DFT results

We ran r²SCAN with HSE06 band edges on antisite aluminum on the indium sublattice in InAl<sub>2</sub>P<sub>3</sub> in Cc, no. 9 (Δμ at the growth limit of lowest defect ΔH<sub>f</sub>) and found that its defect formation energy of the 0 charge state for E<sub>F</sub> at the valence band edge is 0.09 eV.

We ran DFT-HSE06 on TiSnO<sub>4</sub> in Cmmm, no. 65 and found that its smallest vertical energy difference, up to 5 eV, between the electron band and the next band near the conduction band edge in HSE06 is 1.17 eV.

We ran DFT-r2SCAN on CaMg<sub>2</sub>AgIn<sub>4</sub> in R-3m, no. 166 and found that its atomic volume is 23.9 Å³ per atom.

We ran DFT-r2SCAN on SrMg<sub>3</sub>Ga in P2<sub>1</sub>/m, no. 11 and found that its imaginary part of the interband dielectric function at 0.5 eV is 70, its imaginary part of the interband dielectric function at 0.75 eV is 51, its imaginary part of the interband dielectric function at 1 eV is 33, its imaginary part of the interband dielectric function at 1.25 eV is 23, its imaginary part of the interband dielectric function at 1.5 eV is 19 and its imaginary part of the interband dielectric function at 2 eV is 27.

When Mg30TiVO32 in P4/mmm is calculated with r²SCAN+U, the in-plane electron effective mass m*<sub>ab</sub> is 0.37 m₀ and the m<sub>e</sub>*[001] is 0.38 m₀.

When the 99Ru Mössbauer spectrum of Sc5CoRu4 in P4/mmm is calculated with DFT-r2SCAN, the site-averaged isomer shift δ<sub>IS</sub> (rel. to Ru metal) is -0.11 mm/s.

We ran DFT-r2SCAN on CuWO<sub>4</sub> in P-1, no. 2 and found that its size of the spin moment per copper atom with spin-orbit interaction included is 0.67 μ_B.

We ran r²SCAN+rVV10 on Ge<sub>3</sub>H in R-3m, no. 166 and found that its CBM effective mass is 0.11 m₀.

We ran M06-SX on TiPt<sub>2</sub>S<sub>2</sub>Se<sub>4</sub> in Cm, no. 8 and found that its calculated band gap is 1.27 eV.

When CoInF6 in P-1 is calculated with DFT-HSE06, the calculated band gap is 4.00 eV.

When Zr3Rh in Pm-3n is calculated with DFT-HSE06, the calculated band gap is 0.00 eV. Experiment gives Zr3Rh (phase not stated) a band gap of 0 eV (a metal, no gap).

When CsTi<sub>5</sub>Te<sub>8</sub> in C2/m, no. 12 is calculated with r²SCAN+rVV10, the number of electrons in occupied 5p states per Cs atom is 6.0, the normalized first moment of the occupied Cs 5p projected density of states about E<sub>F</sub> is -9.50 eV, the number of electrons in occupied 3d states per Ti atom is 2.9, the normalized first moment of the occupied Ti 3d projected density of states about E<sub>F</sub> is -2.11 eV, the number of electrons in occupied 5s states per Te atom is 1.8 and the normalized first moment of the occupied Te 5s projected density of states about E<sub>F</sub> is -11.60 eV.